Calculated properties

TlSbSTe (Pmm2, no. 25) / LDA / conventional cell volume: 322.8 Å³ / number of atoms in the cell: 12
HfTaN (P4/nmm, no. 129) / r2SCAN / volume of the unit cell: 84.42 Å³ / number of formula units Z: 2
MgBeSe2 (P-4m2, no. 115) / LAK / unit cell volume (4 atoms): 87.41 Å³
WHg3 (I4/mmm, no. 139) / PBE / volume of the conventional unit cell: 162.7 Å³ / number of atoms in the cell: 8
WRhPd6 (P4/mmm, no. 123) / r2SCAN / unit cell volume: 117.7 Å³ / number of atoms in the cell: 8
La3Mg3PdPt2 (P-62m, no. 189) / r2SCAN / unit-cell volume: 213.4 Å³ / number of atoms in the cell: 9
CoV2RuO6 (R3) / PET-OMat-S (machine-learned potential) / unit cell volume (hexagonal axes): 315.5 Å³ / number of atoms in the cell: 30 / volume per atom: 10.52 Å³
CaMgIn (Pnma, no. 62) / PBEsol / unit cell volume (12 atoms): 321.5 Å³
chalcopyrite lithium aluminum telluride / MACE-MPA-0+D3(BJ) (machine-learned potential) / unit cell volume (Z = 4): 462.0 Å³ / volume per atom: 28.87 Å³
Nb2SSe3 (P3m1) / rVV10 / unit cell volume: 131.1 Å³ / number of atoms in the cell: 6
ZrPtSe2Te2 (P-3m1, no. 164) / r2SCAN+rVV10 / unit cell volume (Z = 1): 152.4 Å³
Ag2Pb2Se3 (C2/m, no. 12) / r2SCAN / unit-cell volume (Z = 2): 378.5 Å³
YFeSbO6 (P312) / r2SCAN+U / cell volume V (Z = 1): 111.3 Å³ / volume per atom: 12.37 Å³
ScPtPd2 (P4/mmm, no. 123) / r2SCAN / volume of the unit cell: 62.83 Å³ / number of formula units Z: 1 / volume per atom: 15.71 Å³
NaBi3O4Br2 (Amm2) / PBEsol / unit cell volume (Z = 2): 384.0 Å³
In2Ga2PSb3 (R-3m, no. 166) / r2SCAN+D3(BJ)-ATM / cell volume (hexagonal axes): 567.8 Å³ / number of formula units Z: 3
ordered K0.5Na0.5PuBr4 (P2/m, no. 10) / r2SCAN+rVV10 / unit cell volume: 419.6 Å³ / number of atoms in the cell: 12
LiYTe2 (P-3m1, no. 164) / r2SCAN+rVV10 / unit-cell volume: 113.1 Å³ / number of atoms in the cell: 4
Sr2MnFeO6 (R3m) / r2SCAN+U / unit cell volume (hexagonal axes, Z = 6): 712.2 Å³ / volume per atom: 11.87 Å³
YSc2WHf3N8 (C2/m, no. 12) / r2SCAN / cell volume V (30 atoms): 369.3 Å³
α-gallium(III) oxide / r2SCAN / volume of the conventional unit cell (hexagonal axes, 30 atoms): 289.2 Å³
CoFe (Cmme, no. 67) / MACE-MPA-0 (machine-learned potential) / volume of the conventional unit cell: 92.54 Å³ / number of atoms in the cell: 8
MnFeNi (P3m1, no. 156) / PBEsol / unit-cell volume (3 atoms): 30.54 Å³
Re2BeB (Cmcm, no. 63) / r2SCAN / unit cell volume (16 atoms): 171.7 Å³